formula  space group  system  functional  result
tetragonal As₂O₅  -  (100) facet, outermost layer 2 O, subsurface As  DFT-r2SCAN  filled surface states above valence top 0.41 eV; tensile surface stress averaged over directions 0.3 N/m
orthorhombic LaYO3  Pnma  (100) surface, ending in 2 O over LaO  DFT-r2SCAN  filled surface states above valence top 0.38 eV; empty surface states below conduction bottom 1.00 eV; tensile surface stress averaged over directions 0.8 N/m